Simulation summary

We ran r²SCAN with HSE06 band edges on the interface between Cd and ZnO(000-1) (remark: this method failed its lab check) and found that its electron barrier height is 0.82 eV and its hole barrier height is 1.68 eV.

We ran PBE0 on a defect pair of a Si substitutional on Hf and a W substitutional on Hf in monoclinic HfO2 in P21/c and found that its charge-state transition level (2+/3+) referenced to the VBM is 0.59 eV, its charge-state transition level (1+/2+) referenced to the VBM is 3.54 eV, its charge-state transition level (0/1+) referenced to the VBM is 4.23 eV, its charge-state transition level (1−/0) referenced to the VBM is 5.11 eV and its charge-state transition level (2−/1−) referenced to the VBM is 5.30 eV.

When B2NP in P3m1 (under biaxial strain of +2% in the (10-10) plane) is calculated with GFN1-xTB (tight binding), the lowest zone-center optical phonon frequency (negative if imaginary) is 272.1 cm-1.

We ran DFT-r2SCAN on Ac2InCrS6 in P21/c and found that its absolute value of the spin moment μS at the Cr site (SOC included) is 2.76 μB and its total spin moment (SOC included) is 3.00 μB per formula unit.

When Rh2PtZn4 in I4/mmm is calculated with DFT-r2SCAN, the shortest Pt–Zn bond length is 2.57 angstrom and the shortest Rh–Zn bond length is 2.57 angstrom.

We ran DFT-r2SCAN on Ba9Nb10O30 in P-1 and found that its worst-axis ρ0λ is 22.4 ×10⁻¹⁶ Ω m².

We ran DFT-PBEsol on La2PdSi3 in Pmm2 (ε_biax = +3% in the (001) plane, all other strains zero) and found that its electronic density of states near the Fermi level (within about 0.2 eV) is 0.454 states/eV per atom, its energy difference ΔE with respect to the unstrained lattice is 23.33 meV atom⁻¹ and its mean in-plane stress (negative in compression) is 5.493 GPa.

We ran PBEsol+SOC on Pt5ZnP in P4/mmm and found that its λ is 0.32, its Σλ_ν/λ for the three lowest phonon branches (ν = 1–3) is 35 %, its superconducting Tc is 0.00 K, its Tc^aniso is 0.00 K, its renormalized Sommerfeld coefficient γ0(1 + λep) is 10 mJ/(K² mol of formula units) and its Fermi-level density of states g(EF) summed over spin is 0.48 per eV per atom.

When hole carriers in HgS in P63/m is calculated with r²SCAN+SOC (remark: The undoped crystal's own electrons and holes change the coefficient by 10 μV/K or more up to 10¹⁸ per cm³ at 300 K, up to 10¹⁹ at 600 K and up to 10²⁰ at 900 K, and the second set's often at heavier doping and lower temperature too. Those values, of which some even have their sign reversed, hang on the gap, and on giving electrons and holes the same relaxation time. r2SCAN usually makes a gap too narrow. HSE06 gives these bands a gap of 0.67 eV), the thermopower at room temperature for a doping level of 1e+18 cm⁻³ is 209 μV K⁻¹, the thermopower at room temperature for a doping level of 1e+19 cm⁻³ is 191 μV K⁻¹ and the thermopower at room temperature for a doping level of 1e+20 cm⁻³ is 68 μV K⁻¹.

We ran DFT-HSE06 on a Li antisite on the Al site in α-Li5AlO4 and found that its charge-state transition level (2−/1−) referenced to the VBM is 2.56 eV and its charge-state transition level (2−/1−) under the CBM is 4.07 eV.

When Cs3Pm3PuS8 in R-3m is calculated with r²SCAN+rVV10 shifted to the HSE06 gap (remark: 4f levels left out), the computed absorption edge offset above Eg is 0.24 eV, the direct optical absorption onset E_onset at 10 μm⁻¹ is 4.03 eV, the absorption coefficient at 589 nm from direct transitions is 0.00 per μm and the ideal solar conversion efficiency of a 0.5 micron thick PV cell without phonon-assisted absorption is 13.2 %.

We ran r²SCAN+U+rVV10 on Al2VCl8 in C2/c and found that its ΘCW is -2.1 K.

We ran r²SCAN with HSE06 band edges on interstitial H in Cd4OS3 in Pmn21 (in the growth that favours it most) and found that its defect formation energy at mid-gap is 0.14 eV.

When Dy2OS2 in P21/c is calculated with r²SCAN shifted to the HSE06 gap (remark: 4f levels left out), the direct optical absorption onset E_onset at 1 μm⁻¹ is 3.67 eV, the computed absorption edge offset above Eg is 0.13 eV, the direct optical absorption onset E_onset at 10 μm⁻¹ is 4.10 eV, the absorption coefficient at 589 nm from direct transitions is 0.00 per μm and the ideal solar conversion efficiency of a 0.5 micron thick PV cell without phonon-assisted absorption is 0.6 %.

When Ni2InGe in P21/m is calculated with DFT-r2SCAN, the compression modulus is 124 GPa.

We ran r²SCAN+rVV10 with HSE06 band edges on cubic GaN(110)/cubic ZnAl2O4(110) and found that its hole barrier from GaN into ZnAl2O4 is 1.51 eV and its electron barrier from ZnAl2O4 into GaN is -1.52 eV.